Simulation summary

Formula  Symmetry  Method  Remark  Result
CeBaGe2  #63  DFT-PBEsol  -  density 6.345 g/cm³; mean distance to the nearest neighbour 2.891 Å; lattice constant a 4.510 Å; lattice constant b 14.81 Å; lattice constant c 6.626 Å; mean distance from the Ce site to its 8 nearest neighbours 3.134 Å
C15 GdFe2  Fd-3m  DFT (r2SCAN)  -  density 8.88 g/cm³
Pd3ZrHf2  #65  DFT (r2SCAN)  -  density 11.6 g/cm³
TaAsP  Cm  DFT (r2SCAN)  -  density 9.349 g/cm³; mean distance to the nearest neighbour 2.517 Å; lattice constant a 9.127 Å; lattice constant b 3.354 Å; lattice constant c 7.663 Å; β of the conventional cell 119.7 °
RhTiAs  #62  r2SCAN+rVV10  -  density 8.44 g/cm³; energy above competing phases 29 meV/atom; cohesive energy 5.57 eV/atom; states at Fermi level 0.14 per eV per atom
MoHg8P15  Cm  r2SCAN+rVV10  -  density 7.00 g/cm³; energy above competing phases 181 meV/atom; cohesive energy 2.62 eV/atom; states at Fermi level 0.15 per eV per atom
NbAl3O6  #1  DFT (r2SCAN)  -  density 4.53 g/cm³; energy above competing phases 61 meV/atom; cohesive energy 6.49 eV/atom
amorphous Fe72B16Cr6Si6  -  DFT (r2SCAN)  a learned potential made the glass  density 7.12 g/cm³